DFT results

crystal	space group	method	result
CrNi2Pd	P4/mmm, No. 123	r²SCAN	plasma frequency ωp 3.88 eV; root-mean-square Fermi velocity 3.06 ×10⁵ m/s; ρ·λ 11.2 ×10⁻¹⁶ Ω m²; minimum plasma frequency 3.05 eV; ħω_p (max) 4.23 eV; ρλ product along the best axis 9.93 ×10⁻¹⁶ Ω m²
Ir2ZrAl	I4/mmm, No. 139	r²SCAN	bare conduction-electron plasma energy Ep 5.16 eV; smallest eigenvalue of the unscreened plasma frequency tensor 1.29 eV; ħω of the lowest plasmon 19.42 eV; interband absorption edge 1.13 eV; opaque-surface solar absorptance α_sol 43 %; visible light transmission (VLT) through a 10 nm film 20 %